First-principles data

potassium copper rhenium oxide (KCuRe2O8) (P-3) / r2SCAN shifted to the HSE06 gap / refractive index at long wavelengths: 2.16 / electronic permittivity: 4.67 / refractive index at 589 nm: 2.43 / birefringence at long wavelengths: 0.148 / birefringence at 589 nm: 0.280 / onset of direct absorption at 1 per μm: 2.55 eV
mercury gallium protactinium oxide (HgGaPaO5) (C2/c) / r2SCAN shifted to the HSE06 gap / refractive index at long wavelengths: 1.92 / electronic permittivity: 3.69 / refractive index at 589 nm: 1.97 / birefringence at long wavelengths: 0.183 / birefringence at 589 nm: 0.196 / Abbe number: 28
C15H26Br2N2Zn (P1) / r2SCAN+rVV10 shifted to the HSE06 gap / refractive index at long wavelengths: 1.67 / electronic permittivity: 2.79 / refractive index at 589 nm: 1.69 / birefringence at long wavelengths: 0.033 / birefringence at 589 nm: 0.036 / Abbe number: 54
niobium tungsten oxide (NbWO5) (C2/c) / r2SCAN+U shifted to the HSE06 gap / refractive index at long wavelengths: 2.57 / electronic permittivity: 6.60 / refractive index at 589 nm: 2.81 / birefringence at long wavelengths: 0.466 / birefringence at 589 nm: 0.613 / onset of direct absorption at 1 per μm: 2.39 eV
BaO8P2Zr (P-3) / r2SCAN shifted to the HSE06 gap / refractive index at long wavelengths: 1.69 / electronic permittivity: 2.87 / refractive index at 589 nm: 1.71 / birefringence at long wavelengths: 0.028 / birefringence at 589 nm: 0.029 / Abbe number: 52
CrUO4 (Pbcn) / r2SCAN+U shifted to the HSE06 gap / refractive index at long wavelengths: 2.25 / electronic permittivity: 5.06 / refractive index at 589 nm: 2.34 / birefringence at long wavelengths: 0.097 / birefringence at 589 nm: 0.111 / Abbe number: 18
indium aluminum oxide (InAl11O17) (P63/mmc) / r2SCAN shifted to the HSE06 gap / refractive index at long wavelengths: 1.74 / electronic permittivity: 3.01 / refractive index at 589 nm: 1.76 / birefringence at long wavelengths: 0.001 / birefringence at 589 nm: 0.006 / Abbe number: 37
rubidium cadmium thorium sulfide (Rb2CdThS4) (P2/m) / r2SCAN+rVV10 shifted to the HSE06 gap / refractive index at long wavelengths: 2.22 / electronic permittivity: 4.92 / refractive index at 589 nm: 2.33 / birefringence at long wavelengths: 0.116 / birefringence at 589 nm: 0.149 / Abbe number: 14
iron gallium vanadium oxide (FeGa2VO6) (C2/c) / r2SCAN+U shifted to the HSE06 gap / refractive index at long wavelengths: 2.17 / electronic permittivity: 4.70 / refractive index at 589 nm: 2.32 / birefringence at long wavelengths: 0.309 / birefringence at 589 nm: 0.512 / onset of direct absorption at 1 per μm: 1.45 eV
sodium thallium chloride (Na3TlCl6) (C2) / r2SCAN+rVV10 shifted to the HSE06 gap / refractive index at long wavelengths: 1.74 / electronic permittivity: 3.03 / refractive index at 589 nm: 1.79 / birefringence at long wavelengths: 0.016 / birefringence at 589 nm: 0.017 / Abbe number: 21
C14H12Cl2O2 (P-1) / r2SCAN+rVV10 shifted to the HSE06 gap / refractive index at long wavelengths: 1.87 / electronic permittivity: 3.49 / refractive index at 589 nm: 1.97 / birefringence at long wavelengths: 0.533 / birefringence at 589 nm: 0.671 / Abbe number: 8.9
potassium niobium bromide (K2NbBr6) (I4/mmm) / r2SCAN+rVV10 shifted to the HSE06 gap / refractive index at long wavelengths: 1.99 / electronic permittivity: 3.95 / refractive index at 589 nm: 2.06 / birefringence at long wavelengths: 0.124 / birefringence at 589 nm: 0.167 / onset of direct absorption at 1 per μm: 1.74 eV
O3-CoNaO2 / r2SCAN+U shifted to the HSE06 gap / refractive index at long wavelengths: 2.13 / electronic permittivity: 4.53 / refractive index at 589 nm: 2.21 / birefringence at long wavelengths: 0.235 / birefringence at 589 nm: 0.267 / Abbe number: 19
Br2I4K2U (C2/m) / r2SCAN+U shifted to the HSE06 gap / refractive index at long wavelengths: 1.86 / electronic permittivity: 3.47 / refractive index at 589 nm: 1.93 / birefringence at long wavelengths: 0.051 / birefringence at 589 nm: 0.067 / onset of direct absorption at 1 per μm: 2.89 eV
cesium copper protactinium selenide (Cs2Cu2PaSe4) (C2/m) / r2SCAN+rVV10 shifted to the HSE06 gap / refractive index at long wavelengths: 2.40 / electronic permittivity: 5.75 / refractive index at 589 nm: 2.55 / birefringence at long wavelengths: 0.238 / birefringence at 589 nm: 0.276 / onset of direct absorption at 1 per μm: 2.05 eV
Br2IInMn (P21/m) / r2SCAN+U+rVV10 shifted to the HSE06 gap / refractive index at long wavelengths: 2.19 / electronic permittivity: 4.81 / refractive index at 589 nm: 2.37 / birefringence at long wavelengths: 0.066 / birefringence at 589 nm: 0.171 / onset of direct absorption at 1 per μm: 2.90 eV